CeIBrF (space group R3m) was studied in hybrid DFT (HSE06), where its computed Eg equals 3.92 eV.

a-(Hf0.58Ge0.3Si0.12)O2 was studied in r²SCAN+rVV10 (remark: a learned potential made the glass), where its average Born dynamical charge of germanium equals 3.63 e, its average Born dynamical charge of hafnium equals 4.78 e, its average Born dynamical charge of oxygen equals -2.14 e and its average Born dynamical charge of silicon equals 3.58 e.